Calculated properties

Within r2SCAN+rVV10, KGe₄Nb₁₆Te₁₆ [No. 83] is found to have a density of 6.00 g/cm³, an energy above competing phases of 2 meV/atom, a cohesive energy of 5.09 eV/atom and a states at Fermi level of 0.11 per eV per atom. Within DFT-r2SCAN, Ta₅B₄ [No. 191] (treated as non-magnetic) is found to have a density of 14.60 g/cm³, a cohesive energy of 7.93 eV/atom and a states at Fermi level of 0.219 per eV per atom.